Calculated properties

According to r2SCAN, Zr3Be2Pb2Si2 (P-3m1) has a total magnetic moment of 0.00 μB/formula unit.

According to r2SCAN, Li2NpS3 (Cmmm) has a total magnetic moment of 0.00 μB/formula unit.

At the SCAN level, FePd3 (Pmmm) (remark: another spin order may be lower) shows a total magnetic moment of 4.16 μB/formula unit.

According to PBEsol, CoRu7W2 (P3m1) has a total magnetic moment of 0.38 μB/formula unit.

At the r2SCAN level, NpOs2Si2 (I4/mmm) shows a total magnetic moment of 3.65 μB/formula unit.

At the PBE level, BiMnPd2 (Pmma) shows a total magnetic moment of 0.00 μB/formula unit.

At the r2SCAN level, InPtZr6 (Pm-3) shows a total magnetic moment of 0.33 μB/formula unit.

At the rev-vdW-DF2 level, NH4Cl (P4/nmm) shows a total magnetic moment of 0.00 μB/formula unit.

At the r2SCAN+rVV10 level, S6TiVZr (P3m1) (remark: another spin order may be lower) shows a total magnetic moment of 1.02 μB/formula unit.

According to r2SCAN, AgCs3Te2 (Cmcm) has a total magnetic moment of 0.00 μB/formula unit.

According to r2SCAN+U+rVV10, MnO6Tl3 (Ibca) (remark: the magnetic order is undecided) has a total magnetic moment of 0.00 μB/formula unit.

According to PBEsol+U+SOC, CoGdIn5 (P4/mmm) (remark: other calculations of this phase find no net moment) has a total magnetic moment of 7.03 μB/formula unit.